Simulation summary

According to r²SCAN, Zn5Zr3 [Cmmm] has a permittivity at 633 nm (ε1) of 3.3 and a permittivity at 633 nm (ε2) of 21. At the r2SCAN+rVV10 level, germanium phosphide (GeP) [R-3m] shows an interband ε2 (0.5 eV) of 0.00, an interband ε2 (0.75 eV) of 0.00, an interband ε2 (1 eV) of 0.01, an interband ε2 (1.25 eV) of 0.03, an interband ε2 (1.5 eV) of 0.13 and an interband ε2 (2 eV) of 2.2. According to r²SCAN, PtSi2Y2 [C2/m] has a net magnetic moment of 0.10 μB per atom. According to r2SCAN+rVV10, C14H13N3O [P2_1] has a mean Bader charge (C) of 0.15 e, a mean Bader charge (H) of 0.06 e, a mean Bader charge (O) of -1.16 e and a mean Bader charge (N) of -0.56 e.